DFT results

| formula | space group | method | result |
|---|---|---|---|
| Cr2MnCo5 | I4/mmm, tetragonal | DFT (r2SCAN) | average Bader volume per Cr atom 11.2 Å³; average Bader volume per Mn atom 10.7 Å³; average Bader volume per Co atom 12.3 Å³ |
| Mg2GaCrN4 | Pmn21, orthorhombic | DFT (r2SCAN) | average Bader volume per Mg atom 5.2 Å³; average Bader volume per Ga atom 9.7 Å³; average Bader volume per Cr atom 8.0 Å³; average Bader volume per N atom 16.4 Å³ |
| MnIr4Al3 | Pmmm | DFT (r2SCAN) | average Bader volume per Mn atom 9.2 Å³; average Bader volume per Ir atom 21.7 Å³; average Bader volume per Al atom 4.2 Å³ |
| CaCo3 | R-3m | DFT (r2SCAN) | average Bader volume per Ca atom 12.5 Å³; average Bader volume per Co atom 15.6 Å³ |
| Ca5MnPb3 | P63/mcm | DFT (r2SCAN) | average Bader volume per Ca atom 16.0 Å³; average Bader volume per Mn atom 29.2 Å³; average Bader volume per Pb atom 51.8 Å³ |
| RuV3S6 | P-1, triclinic | DFT (r2SCAN) | average Bader volume per Ru atom 13.7 Å³; average Bader volume per V atom 9.1 Å³; average Bader volume per S atom 20.6 Å³ |
| Sr3Bi2V3O14 | P-1, triclinic | DFT (r2SCAN) | average Bader volume per Sr atom 16.8 Å³; average Bader volume per Bi atom 17.9 Å³; average Bader volume per V atom 7.4 Å³; average Bader volume per O atom 15.2 Å³ |
| Lu4AsS3 | I4/mmm, tetragonal | DFT (r2SCAN) | average Bader volume per Lu atom 14.3 Å³; average Bader volume per As atom 28.7 Å³; average Bader volume per S atom 25.2 Å³ |
| Sc3CrAl3Si2 | P-62m | DFT (r2SCAN) | average Bader volume per Sc atom 11.6 Å³; average Bader volume per Cr atom 21.8 Å³; average Bader volume per Al atom 13.4 Å³; average Bader volume per Si atom 29.1 Å³ |
| La2Co4Ge3Sb | P4mm, tetragonal | DFT (r2SCAN) | average Bader volume per La atom 21.4 Å³; average Bader volume per Co atom 14.3 Å³; average Bader volume per Ge atom 19.0 Å³; average Bader volume per Sb atom 25.0 Å³ |
| Cs2PdBr3F | Amm2 | r²SCAN+rVV10 | average Bader volume per Cs atom 36.3 Å³; average Bader volume per Pd atom 23.5 Å³; average Bader volume per Br atom 38.0 Å³; average Bader volume per F atom 15.9 Å³ |
| GaSnAsO6 | P-31c, trigonal | DFT (r2SCAN) | average Bader volume per Ga atom 6.6 Å³; average Bader volume per Sn atom 10.1 Å³; average Bader volume per As atom 5.7 Å³; average Bader volume per O atom 11.5 Å³ |
| BiCd2O2(PO4) | Cmc21 | DFT (r2SCAN) | average Bader volume per Bi atom 19.9 Å³; average Bader volume per Cd atom 14.6 Å³; average Bader volume per P atom 2.9 Å³; average Bader volume per O atom 14.0 Å³ |
| HfZrCu2Ga2 | P-6m2 | DFT (r2SCAN) | average Bader volume per Hf atom 15.1 Å³; average Bader volume per Zr atom 14.2 Å³; average Bader volume per Cu atom 16.1 Å³; average Bader volume per Ga atom 18.0 Å³ |
| β-HfNI | - | r²SCAN+rVV10 | average Bader volume per Hf atom 11.6 Å³; average Bader volume per N atom 13.7 Å³; average Bader volume per I atom 36.4 Å³ |
| V3Mn2Al3 | Immm, orthorhombic | DFT (r2SCAN) | average Bader volume per V atom 13.1 Å³; average Bader volume per Mn atom 15.5 Å³; average Bader volume per Al atom 13.9 Å³ |